DFT results

1. orthorhombic TaNbO5 (Pnma, No. 62), (201) surface plane: r2SCAN surface formation energy 0.58 J/m^2
2. rhombohedral Te4O9 (R-3, No. 148), carbon at the oxygen position, site 18f at 0.03 0.77 0.55, in equilibrium with the phases into which the crystal would decompose: r2SCAN+rVV10 with HSE06 band edges (remark: further charges may be stable) formation energy in the +2 charge state with the Fermi level at the valence band maximum 2.73 eV, formation energy in the +1 charge state with the Fermi level at the valence band maximum 5.06 eV, formation energy in the 0 charge state with the Fermi level at the valence band maximum 7.46 eV